DFT results

Crystal  Symmetry  Theory  Result
cubic K2TeBr6  Fm-3m  DFT (PBEsol)  cell volume 1199 Å³; number of formula units Z 4
titanium monocarbide (TiC)  No. 156  PET-OMat-S (machine-learned potential)  cell volume 81.91 Å³; number of formula units Z 3
Ca5Si3  No. 140  r2SCAN meta-GGA  cell volume 862.4 Å³; number of atoms in the cell 32; volume per atom 26.95 Å³
columbite-type stannic oxide  -  PET-OMat-S+D3(BJ) (machine-learned potential)  cell volume 146.0 Å³; number of formula units Z 4
W2Ta2S3Te4Se  No. 156  rVV10  cell volume 280.1 Å³; number of formula units Z 1
MgPbSe2  No. 123  SCAN  cell volume 101.6 Å³; number of formula units Z 1
YAu3P2  No. 164  r²SCAN+rVV10  cell volume 112.6 Å³; number of formula units Z 1
HfInSn  No. 63  DFT (PBEsol)  cell volume 260.4 Å³; number of atoms in the cell 12
A15 Ta3Ge  Pm-3n  DFT (PBEsol)  cell volume 134.4 Å³; number of formula units Z 2
zinc dibromide (ZnBr2)  No. 142  BEEF-vdW  cell volume 3245 Å³; number of formula units Z 32
TiCu2Pt  No. 99  DFT (PBEsol)  cell volume 53.45 Å³; number of atoms in the cell 4
cobalt pyrovanadate (Co2V2O7)  No. 12  r2SCAN meta-GGA  cell volume 259.3 Å³; number of atoms in the cell 22; volume per atom 11.79 Å³